aluminum niobate (space group P2/c, no. 13)
functional: r2SCAN
frequency of the strongest IR mode: 514 cm^-1
absolute infrared intensity of the most intense band: 1070 km/mol
sum of IR intensities: 7947 km/mol
highest polar LO phonon frequency: 875 cm^-1

ZnSn2F6 (space group P21/c)
functional: r2SCAN
frequency of the strongest IR mode: 354 cm^-1
absolute infrared intensity of the most intense band: 337 km/mol
sum of IR intensities: 2429 km/mol
highest polar LO phonon frequency: 487 cm^-1

Sr2AgGaF8 (space group C2/m, no. 12)
functional: r2SCAN
frequency of the strongest IR mode: 294 cm^-1
absolute infrared intensity of the most intense band: 479 km/mol
sum of IR intensities: 2522 km/mol
highest polar LO phonon frequency: 545 cm^-1

Sr3Mn2O6 (space group R-3c, no. 167)
functional: r2SCAN+U and HSE06
frequency of the strongest IR mode: 458 cm^-1
absolute infrared intensity of the most intense band: 1348 km/mol
sum of IR intensities: 7901 km/mol
highest polar LO phonon frequency: 627 cm^-1